Ca2Rh3Si (space group R-3m); r2SCAN; density: 6.76 g/cm³; cohesive energy: 4.93 eV/atom; states at Fermi level: 0.434 per eV per atom
Ta<sub>3</sub>Li<sub>3</sub>Se<sub>4</sub>S<sub>2</sub> (space group No. 160); r2SCAN; density: 7.59 g/cm³; energy above competing phases: 16 meV/atom; cohesive energy: 4.95 eV/atom
Mg<sub>2</sub>La<sub>3</sub>Sb<sub>3</sub>O<sub>14</sub> (space group No. 166); r2SCAN; density: 6.08 g/cm³; energy above competing phases: -21 meV/atom; cohesive energy: 5.52 eV/atom
rhombohedral barium titanate; PBE; density: 5.79 g/cm³; energy above competing phases: -25 meV/atom; cohesive energy: 6.41 eV/atom [experimental value: BaTiO3 (P4mm): density = 6.04 g/cm³]